Simulation summary

| formula | symmetry | theory | result |
|---|---|---|---|
| ScCoSi | P4/nmm | optB88-vdW+U | D(E) averaged from about 0.2 eV below to about 0.2 eV above EF 0.718 states/eV per atom |
| VSnPtS6 | Cm | rev-vdW-DF2 | D(E) averaged from about 0.2 eV below to about 0.2 eV above EF 0.435 states/eV per atom; spin polarization near the Fermi level 85.63 %; maximum atom-resolved spin moment 1.089 Bohr magnetons |